{"compound": "Ta3Co16", "space_group": "R3, #146", "method": "DFT (r2SCAN)", "formation enthalpy [eV per atom]": 0.02}
{"compound": "Rb2Zn2P2Cl", "space_group": "I4/mmm", "method": "DFT (PBEsol)", "formation enthalpy [eV per atom]": -0.76}
{"compound": "CaHfO3", "space_group": "Cmcm, #63", "measured": "CaHfO3 (Pnma): formation enthalpy = -425.1 kcal/mol, or -3.687 eV/atom (298 K)", "method": "DFT (r2SCAN)", "formation enthalpy [eV per atom]": -3.59}
{"compound": "Y3Pt5", "space_group": "Cmmm, #65", "method": "DFT (r2SCAN)", "formation enthalpy [eV per atom]": -1.14}
{"compound": "Ba3SiO5", "space_group": "P-43m, #215", "method": "hybrid DFT (HSE06)", "formation enthalpy [eV per atom]": -2.96}
{"compound": "La2Hf2O7", "space_group": "P2_1, #4", "method": "DFT (r2SCAN)", "formation enthalpy [eV per atom]": -3.81}
{"compound": "La3Ge3Cl2", "space_group": "C2/m", "method": "r2SCAN+rVV10", "formation enthalpy [eV per atom]": -1.62}
{"compound": "Zr2V3Ir", "space_group": "P6_3/mmc, #194", "method": "DFT (r2SCAN)", "formation enthalpy [eV per atom]": -0.45}
{"compound": "Na2RuO2Cl4", "space_group": "I4/mmm, #139", "method": "MACE-MPA-0 (machine-learned potential)", "formation enthalpy [eV per atom]": -1.15}
{"compound": "Hf4Fe4Ge7", "space_group": "I4/mmm, #139", "method": "DFT (r2SCAN)", "formation enthalpy [eV per atom]": -0.43}
{"compound": "Cu3ZnAl2", "space_group": "Immm", "method": "TM", "remark": "doubtful: it includes the strain energy of another functional's geometry", "formation enthalpy [eV per atom]": -0.17}
{"compound": "PHSF2", "space_group": "P2_1/c, #14", "method": "r2SCAN+rVV10", "formation enthalpy [eV per atom]": -1.46}
{"compound": "Tb2CI2", "space_group": "P-3m1, #164", "method": "optB86b-vdW", "formation enthalpy [eV per atom]": -1.04}
{"compound": "HfTaAg", "space_group": "P4/nmm", "method": "hybrid DFT (HSE06)", "remark": "doubtful: it includes the strain energy of another functional's geometry", "formation enthalpy [eV per atom]": -0.04}
{"compound": "ZrRh2Si2", "space_group": "P2_1/m, #11", "method": "DFT (r2SCAN)", "formation enthalpy [eV per atom]": -1.00}
{"compound": "Li7NbO6", "space_group": "R3, #146", "method": "DFT (r2SCAN)", "formation enthalpy [eV per atom]": -2.32}